{"compound": "Ta2MoWC2", "space_group": "P3m1", "method": "MACE-MPA-0 (machine-learned potential)", "cell volume [Å³]": 79.36, "number of formula units Z": 1, "volume per atom [Å³]": 13.23}
{"compound": "Y6Ru8BiSb", "space_group": "P2/m", "method": "r²SCAN", "unit cell volume [Å³]": 301.3, "number of atoms in the cell": 16}